Simulation summary

With r²SCAN, we obtain for AgSc₆Te₂ in Pnma, #62 a hull distance of 6 meV/atom, a cohesion energy of 4.18 eV atom⁻¹, a density of states at the Fermi level of 0.83 per eV per atom, a Sommerfeld parameter γ from the bare DOS at EF of 17.73 mJ/(mol K²), a ρ_calc of 4.95 g cm⁻³ and an energy of formation including the spin-orbit interaction of -0.672 eV atom⁻¹.
Calculations on Ba2CuAu4Ga3 in P-4m2 with r²SCAN yield a hull distance of 44 meV/atom, a cohesion energy of 3.57 eV atom⁻¹, a density of states at the Fermi level of 0.53 per eV per atom, a Sommerfeld parameter γ from the bare DOS at EF of 12.5 mJ/(mol K²), a ρ_calc of 9.86 g cm⁻³ and an energy of formation including the spin-orbit interaction of -0.563 eV atom⁻¹.
With r²SCAN, we obtain for B₃FeNb in Cmcm, #63 a hull distance of 24 meV/atom, a cohesion energy of 6.48 eV atom⁻¹, a density of states at the Fermi level of 0.30 per eV per atom, a Sommerfeld parameter γ from the bare DOS at EF of 3.55 mJ/(mol K²) and a ρ_calc of 6.82 g cm⁻³.
With r2SCAN, quasi-harmonic to first order, at constant pressure, with the electrons' part, if any, we obtain for CaGa2N2 in R-3m a heat capacity at constant pressure at 300 K (r2SCAN) of 101.5 J/(mol K).
Calculations on Al₄Ge₂LaNi in R3̄m, #166 with r²SCAN yield a hull distance of 0.0 meV/atom, a cohesion energy of 4.41 eV atom⁻¹, a density of states at the Fermi level of 0.18 per eV per atom, a Sommerfeld parameter γ from the bare DOS at EF of 3.28 mJ/(mol K²) and a ρ_calc of 4.80 g cm⁻³.
Calculations on AgAu₆Sn in Amm2, #38 with r²SCAN yield a hull distance of 53 meV/atom, a cohesion energy of 3.34 eV atom⁻¹, a density of states at the Fermi level of 0.31 per eV per atom, a Sommerfeld parameter γ from the bare DOS at EF of 5.76 mJ/(mol K²), a ρ_calc of 16.09 g cm⁻³ and an energy of formation including the spin-orbit interaction of -0.004 eV atom⁻¹.
Calculations on Ba₅Ca₂Sr in Pmc2₁, #26 with r²SCAN yield a hull distance of 0.0 meV/atom, a cohesion energy of 2.04 eV atom⁻¹, a density of states at the Fermi level of 0.44 per eV per atom, a Sommerfeld parameter γ from the bare DOS at EF of 8.24 mJ/(mol K²) and a ρ_calc of 3.02 g cm⁻³.
With r²SCAN, we obtain for IrLiO₆Te in P3̄1c, #163 a hull distance of 55 meV/atom, a cohesion energy of 4.24 eV atom⁻¹, a density of states at the Fermi level of 0.19 per eV per atom, a Sommerfeld parameter γ from the bare DOS at EF of 4.05 mJ/(mol K²), a ρ_calc of 6.66 g cm⁻³ and an energy of formation including the spin-orbit interaction of -1.127 eV atom⁻¹.
Calculations on CrIr₂Ti₃ in P4/mmm, #123 with r²SCAN yield a hull distance of 60 meV/atom, a cohesion energy of 5.97 eV atom⁻¹, a density of states at the Fermi level of 0.54 per eV per atom, a Sommerfeld parameter γ from the bare DOS at EF of 7.62 mJ/(mol K²), a ρ_calc of 11.1 g cm⁻³ and an energy of formation including the spin-orbit interaction of -0.669 eV atom⁻¹.
Calculations on Ge₁₀Se₃ in Im3̄, #204 with r2SCAN+rVV10, harmonic yield an edge wavenumber ratio ν_high/ν_low for the first gap in the r2SCAN lattice vibration spectrum (1 in the absence of a gap) of 1.03, a ZPVE (r²SCAN) of 33.0 meV/atom and a r2SCAN vibrational entropy at 298 K of 437 J/(mol K).
With r²SCAN, we obtain for Ga₄IrPtSc₂ in Amm2, #38 a hull distance of 12 meV/atom, a cohesion energy of 4.90 eV atom⁻¹, a density of states at the Fermi level of 0.49 per eV per atom, a Sommerfeld parameter γ from the bare DOS at EF of 9.20 mJ/(mol K²), a ρ_calc of 9.35 g cm⁻³ and an energy of formation including the spin-orbit interaction of -0.869 eV atom⁻¹.
With r²SCAN, we obtain for PtSr₂Zn₇ in P4̄m2, #115 a hull distance of 58 meV/atom, a cohesion energy of 2.31 eV atom⁻¹, a density of states at the Fermi level of 0.45 per eV per atom, a Sommerfeld parameter γ from the bare DOS at EF of 10.5 mJ/(mol K²), a ρ_calc of 6.94 g cm⁻³ and an energy of formation including the spin-orbit interaction of -0.342 eV atom⁻¹.